SevenNet-0 (machine-learned potential) gives ordered AgCl0.75Br0.25 (P4/mmm, no. 123) a volume of the unit cell of 168.1 Å³ and a number of atoms in the cell of 8.
PET-OMat-S (machine-learned potential) predicts that Co6IrMo (P4/mmm, no. 123) has a volume of the unit cell of 93.06 Å³, a number of atoms in the cell of 8 and a volume per atom of 11.63 Å³.